Simulation summary

crystal  space group  theory  remark  result
Zr4C3N  #123  PET-MAD-S 1.6 (machine-learned potential)  -  volume of the unit cell 103.1 Å³; number of formula units Z 1; volume per atom 12.89 Å³
Ti3AgGa2  #123  r2SCAN  -  conventional cell volume (6 atoms) 95.21 Å³
TaPV2O10  #6  CHGNet 0.3.0 (machine-learned potential)  doubtful: it relaxed to a cell whose proportions differ from the given one's by over 8%  conventional cell volume (Z = 1) 180.9 Å³
MgPd11P2  #123  r2SCAN  -  cell volume V 210.1 Å³; number of formula units Z 1
In2HfMnSi2  #164  PBE  -  unit cell volume (Z = 1) 111.2 Å³
Th2HfTaSb2  #71  r2SCAN  -  volume of the unit cell (12 atoms) 311.2 Å³
SnCN2  #166  r2SCAN  -  conventional cell volume (hexagonal axes) 194.8 Å³; number of atoms in the cell 12
Zr4ICl3  #6  optB86b-vdW  -  cell volume V 195.8 Å³; number of formula units Z 1
Li2Ni3F8  P4332  r2SCAN  -  cell volume V 580.8 Å³; number of formula units Z 4
WBe3  #164  r2SCAN  -  unit cell volume 396.8 Å³; number of atoms in the cell 40
C6H18B10O2  #2  r2SCAN+rVV10  -  unit cell volume 608.4 Å³; number of atoms in the cell 72
TlSe-type thallium indium telluride  -  r2SCAN  -  unit cell volume (Z = 4) 545.4 Å³
lanthanum monosilicide  #11  HSE03  -  unit cell volume 102.7 Å³; number of formula units Z 2
CoPt3Si8  #221  r2SCAN+rVV10  -  cell volume V (12 atoms) 179.0 Å³; volume per atom 14.92 Å³
Fe4Co3Ni  #229  r2SCAN  -  cell volume 182.7 Å³; number of formula units Z 2
elemental tantalum  #139  LDA  -  cell volume V 35.05 Å³; number of atoms in the cell 2